BLYP gives BaMgCd in P-6m2, hexagonal (remark: doubtful: it relaxed to a cell whose proportions differ from the given one's by over 8%) a formation energy of -0.34 eV/atom.
r2SCAN+rVV10 predicts that NbWMn4AlSi in R3m has a formation energy of -0.16 eV/atom.
PBE+D3 predicts that Cs2Hg3I8 in Cm, monoclinic has a formation energy of -0.69 eV/atom.
LAK predicts that AuAg2In in P4/mmm, tetragonal (remark: doubtful: it includes the strain energy of another functional's geometry) has a formation energy of -0.04 eV/atom.
r²SCAN predicts that Ca2GeS4 in Ama2, orthorhombic has a formation energy of -1.57 eV/atom.
r2SCAN+rVV10 predicts that DyAl2PBr6 in Cmcm, orthorhombic has a formation energy of -1.34 eV/atom.
r²SCAN predicts that Ge2B2O7 in P-1, triclinic has a formation energy of -2.04 eV/atom.
In the lab, WTe2 (Pmn21) shows a formation enthalpy of -38 kJ/mol (single crystal, 298.15 K, fluorine combustion calorimetry). vdW-DF-cx gives WTe2 in Pmn21 a formation energy of -0.08 eV/atom.